DFT (r2SCAN) predicts that hexagonal Ga2Se3O9 (space group No. 176) (at a temperature of 300 K) has a median MFP of heat-carrying phonons of 64 nm, a thermal-conductivity-weighted median phonon group velocity of 2.8 km s⁻¹ and a median relaxation time of heat-carrying phonons of 22 ps.

DFT (r2SCAN) gives trigonal AlGeP (space group No. 156) (at a temperature of 600 K) a median MFP of heat-carrying phonons of 67 nm, a thermal-conductivity-weighted median phonon group velocity of 3.3 km s⁻¹ and a median relaxation time of heat-carrying phonons of 21 ps.

DFT (r2SCAN) predicts that monoclinic Sc4N2Se3 (space group No. 12) (at a temperature of 600 K) has a median MFP of heat-carrying phonons of 6.1 nm, a thermal-conductivity-weighted median phonon group velocity of 2.7 km s⁻¹ and a median relaxation time of heat-carrying phonons of 2.6 ps.

r²SCAN+U predicts that tetragonal VCrAsO6 (space group No. 102) (at a temperature of 300 K) has a median MFP of heat-carrying phonons of 89 nm, a thermal-conductivity-weighted median phonon group velocity of 4.8 km s⁻¹ and a median relaxation time of heat-carrying phonons of 15 ps.

DFT (r2SCAN) gives tetragonal AgThPO (space group No. 129) (at a temperature of 300 K) (remark: These force constants put the top of the spectrum at 499 cm⁻¹, where frozen waves give 563, so the fit is doubtful) a median MFP of heat-carrying phonons of 11 nm, a thermal-conductivity-weighted median phonon group velocity of 2.2 km s⁻¹ and a median relaxation time of heat-carrying phonons of 6.3 ps.

DFT (r2SCAN) gives rhombohedral CuGePS (space group No. 160) (at a temperature of 600 K) a median MFP of heat-carrying phonons of 77 nm, a thermal-conductivity-weighted median phonon group velocity of 2.9 km s⁻¹ and a median relaxation time of heat-carrying phonons of 21 ps.

DFT (r2SCAN) gives orthorhombic BaSiN2 (space group No. 64) (at a temperature of 300 K) a median MFP of heat-carrying phonons of 31 nm, a thermal-conductivity-weighted median phonon group velocity of 2.8 km s⁻¹ and a median relaxation time of heat-carrying phonons of 12 ps.

DFT (r2SCAN) predicts that monoclinic Sr2AgB2O6 (space group No. 12) (at a temperature of 300 K) has a median MFP of heat-carrying phonons of 9.7 nm, a thermal-conductivity-weighted median phonon group velocity of 2.4 km s⁻¹ and a median relaxation time of heat-carrying phonons of 3.7 ps.